Computed values

## La2Pd2Si (C2/c)
r²SCAN results
electrons per atom (filled shells, La 5d): 2.1
band centre from the Fermi level (filled shells, La 5d): -2.54 eV
electrons per atom (filled shells, La 4f): 0.2
band centre from the Fermi level (filled shells, La 4f): -2.12 eV
electrons per atom (filled shells, Pd 4d): 9.2
band centre from the Fermi level (filled shells, Pd 4d): -3.64 eV

## La₂ZnSi (P2₁/m)
r²SCAN results
electrons per atom (filled shells, La 5d): 2.3
band centre from the Fermi level (filled shells, La 5d): -1.50 eV
electrons per atom (filled shells, La 4f): 0.1
band centre from the Fermi level (filled shells, La 4f): -1.18 eV
electrons per atom (filled shells, Zn 3d): 9.9
band centre from the Fermi level (filled shells, Zn 3d): -7.17 eV

## ScPd2Zn (Fm-3m)
r²SCAN results
electrons per atom (filled shells, Sc 3d): 1.8
band centre from the Fermi level (filled shells, Sc 3d): -2.77 eV
electrons per atom (filled shells, Pd 4d): 9.4
band centre from the Fermi level (filled shells, Pd 4d): -3.50 eV
electrons per atom (filled shells, Zn 3d): 10
band centre from the Fermi level (filled shells, Zn 3d): -7.31 eV

## C₁₇H₁₂BrN₃O₆ (P-1)
r²SCAN+rVV10 results
electrons per atom (filled shells, C 2p): 2.7
band centre from the valence band top (filled shells, C 2p): -4.95 eV
electrons per atom (filled shells, H 1s): 0.6
band centre from the valence band top (filled shells, H 1s): -5.61 eV
electrons per atom (filled shells, O 2p): 4.3
band centre from the valence band top (filled shells, O 2p): -4.12 eV

## K2Sc2PaS6 (C2/m)
r²SCAN+rVV10 results
electrons per atom (filled shells, S 3p): 4.8
band centre from the valence band top (filled shells, S 3p): -3.73 eV

## Tl₂PuSe₃ (P2₁/m)
r²SCAN+rVV10 results
electrons per atom (filled shells, Tl 6s): 1.9
band centre from the valence band top (filled shells, Tl 6s): -4.21 eV
electrons per atom (filled shells, Tl 6p): 1.0
electrons per atom (filled shells, Pu 6d): 2.3
electrons per atom (filled shells, Pu 5f): 5.1
band centre from the valence band top (filled shells, Pu 5f): -1.51 eV

## SmCoSi₂ (Cmcm)
r²SCAN results
electrons per atom (filled shells, Sm 5d): 2.4
band centre from the Fermi level (filled shells, Sm 5d): -2.77 eV
electrons per atom (filled shells, Co 3d): 8.1
band centre from the Fermi level (filled shells, Co 3d): -1.64 eV
electrons per atom (filled shells, Si 3p): 2.8
band centre from the Fermi level (filled shells, Si 3p): -3.37 eV

## CrTh₂N₃ (Immm)
r²SCAN results
electrons per atom (filled shells, Cr 3d): 4.5
band centre from the Fermi level (filled shells, Cr 3d): -2.49 eV
electrons per atom (filled shells, Th 6d): 1.8
band centre from the Fermi level (filled shells, Th 6d): -3.69 eV
electrons per atom (filled shells, Th 5f): 0.6
band centre from the Fermi level (filled shells, Th 5f): -2.85 eV

## Y2Ir4CuSi3 (P-4m2)
r²SCAN results
electrons per atom (filled shells, Y 4d): 2.0
band centre from the Fermi level (filled shells, Y 4d): -3.11 eV
electrons per atom (filled shells, Ir 5d): 8.2
band centre from the Fermi level (filled shells, Ir 5d): -3.42 eV
electrons per atom (filled shells, Cu 3d): 9.7
band centre from the Fermi level (filled shells, Cu 3d): -3.25 eV

## TaNbRu₂Sb₂ (Pm)
r²SCAN results
electrons per atom (filled shells, Ta 5d): 3.8
band centre from the valence band top (filled shells, Ta 5d): -2.15 eV
electrons per atom (filled shells, Nb 4d): 4.1
band centre from the valence band top (filled shells, Nb 4d): -2.08 eV
electrons per atom (filled shells, Ru 4d): 7.5
band centre from the valence band top (filled shells, Ru 4d): -2.43 eV

## Ta2VSb (Ama2)
r²SCAN results
electrons per atom (filled shells, Ta 5d): 4.2
band centre from the Fermi level (filled shells, Ta 5d): -2.17 eV
electrons per atom (filled shells, V 3d): 4.0
band centre from the Fermi level (filled shells, V 3d): -1.39 eV
electrons per atom (filled shells, Sb 5s): 1.4
band centre from the Fermi level (filled shells, Sb 5s): -11.05 eV

## Ti₅AgZn₄ (P4/mmm)
r²SCAN results
electrons per atom (filled shells, Ti 3d): 3.1
band centre from the Fermi level (filled shells, Ti 3d): -1.40 eV
electrons per atom (filled shells, Ag 4d): 9.7
band centre from the Fermi level (filled shells, Ag 4d): -5.32 eV
electrons per atom (filled shells, Zn 3d): 9.9
band centre from the Fermi level (filled shells, Zn 3d): -7.19 eV

## TiNi₃Zn₂ (P-3m1)
r²SCAN results
electrons per atom (filled shells, Ti 3d): 3.1
band centre from the Fermi level (filled shells, Ti 3d): -2.51 eV
electrons per atom (filled shells, Ni 3d): 8.9
band centre from the Fermi level (filled shells, Ni 3d): -2.18 eV
electrons per atom (filled shells, Zn 3d): 10
band centre from the Fermi level (filled shells, Zn 3d): -7.38 eV

## C6H3B3F9K3 (P-1)
r²SCAN+rVV10 results
electrons per atom (filled shells, H 1s): 0.7
band centre from the valence band top (filled shells, H 1s): -4.72 eV
electrons per atom (filled shells, F 2p): 5.6
band centre from the valence band top (filled shells, F 2p): -4.27 eV

## Ce₂SCl₄ (C2/c)
r²SCAN+U results
electrons per atom (filled shells, Ce 5d): 1.6
electrons per atom (filled shells, Ce 4f): 1.2
band centre from the valence band top (filled shells, Ce 4f): -0.21 eV
electrons per atom (filled shells, S 3p): 4.6
band centre from the valence band top (filled shells, S 3p): -1.75 eV
electrons per atom (filled shells, Cl 3p): 5.4

## SnVF₄ (Cmmm)
r²SCAN+U results
electrons per atom (filled shells, F 2p): 5.6
band centre from the valence band top (filled shells, F 2p): -6.33 eV